Compound & Space group & Theory & Result \\
\hline
Ti$_{4}$Al$_{3}$ & P6/mmm & LDA & cell volume V 108.3 Å³; number of atoms in the cell 7 \\
C$_{11}$H$_{9}$N$_{5}$S & P$\bar{1}$ & r2SCAN+rVV10 & cell volume V 551.7 Å³; number of formula units Z 2 \\
Pb$_{3}$SnSeTe$_{3}$ & P4/mmm & HSEsol & cell volume V 252.3 Å³; number of formula units Z 1 \\
ordered HgS$_{0.5}$Se$_{0.25}$Te$_{0.25}$ & I$\bar{4}$2m & Stillinger-Weber (force field) & cell volume V (16 atoms) 445.1 Å³ \\
RbTiSe2 & C2/c & PET-OMat-S (machine-learned potential) & cell volume V (16 atoms) 551.8 Å³ \\
ordered Ba$_{0.8}$Ca$_{0.2}$Se & I4/mmm & PBEsol & cell volume V (20 atoms) 668.0 Å³ \\
MgPt$_{6}$Zn$_{5}$ & Immm & r²SCAN & cell volume V (Z = 2) 343.9 Å³ \\
NiGe & P6/mmm & r²SCAN & cell volume V 83.46 Å³; number of atoms in the cell 6 \\